Simulation summary

* NbZr<sub>6</sub>GdO<sub>16</sub> (P1, No. 1): r²SCAN formation energy ΔE<sub>cp</sub> relative to the most competing phases 34 meV per atom, atomisation energy per atom 7.38 eV atom⁻¹
* La<sub>2</sub>CBr<sub>2</sub> (P-3m1, No. 164): r2SCAN+D4 formation energy ΔE<sub>cp</sub> relative to the most competing phases 150 meV per atom
* Ni<sub>3</sub>Fe<sub>5</sub> (Cmmm, No. 65): r²SCAN formation energy ΔE<sub>cp</sub> relative to the most competing phases 49 meV per atom, atomisation energy per atom 4.70 eV atom⁻¹, total DOS at the Fermi energy 0.63 per eV per atom
* AuCu<sub>2</sub>Ge (Pmma, No. 51): r²SCAN formation energy ΔE<sub>cp</sub> relative to the most competing phases 30 meV per atom